At the r2SCAN meta-GGA level, Li$_4$FeN$_2$ (space group P$\bar{1}$) (at 300 K) shows a 100 × F$_{cubic}$/F$_{harmonic}$ at classical thermal displacements of 22, a percentage of the inverse lifetime of heat-carrying phonons due to four-phonon collisions of 9 and a Wigner coherence term as a percentage of total κ$_L$ of 12.

According to r2SCAN meta-GGA, ZnCO$_3$ (space group Pnma) (at 600 K) has a 100 × F$_{cubic}$/F$_{harmonic}$ at classical thermal displacements of 18, a percentage of the inverse lifetime of heat-carrying phonons due to four-phonon collisions of 16 and a Wigner coherence term as a percentage of total κ$_L$ of 32.